Computed values

| compound | space group | case | functional | remark | result |
|---|---|---|---|---|---|
| β-silicon nitride | - | Al_Si defect | HSE | - | magnetic moment (q = 0) 1 μ_B; magnetic moment (q = -1) 0 μ_B |
| HfZrO4 | Pc | Ga on Hf's site next to Ga on Hf's site, an ordered alloy | HSE | the host may rearrange around Ga_Hf–Ga_Hf(+1); a lower state of Ga_Hf–Ga_Hf(+1) may be missing | magnetic moment (q = +1) 1 μ_B |
| AlAs (aluminum arsenide) | - | Te_As–Te_As pair | HSE | - | magnetic moment (q = +2) 0 μ_B |
| quartz-type germania | - | Hᵢ–Si_Ge pair | HSE | - | magnetic moment (q = +1) 0 μ_B |
| wurtzite GaN | P63mc | Be on Ga's site next to a vacancy of Ga | HSE | Be_Ga–v_Ga(-4) may not be converged; Be_Ga–v_Ga can rearrange into a lower defect | magnetic moment (q = -4) 0 μ_B |
| 4H-SiC | P63mc | As on Si's site next to interstitial O | HSE | - | magnetic moment (q = +1) 0 μ_B; magnetic moment (q = -1) 0 μ_B |
| θ-Al2O3 | C2/m | Al vacancy | HSE | v_Al(-3) may not be converged | magnetic moment (q = -3) 0 μ_B |
| bixbyite indium(III) oxide | Ia-3, cubic | Fᵢ–Si_In pair | HSE | the host may rearrange around Si_In–F_i(+1); Si_In–F_i can rearrange into a lower defect | magnetic moment (q = +1) 1 μ_B |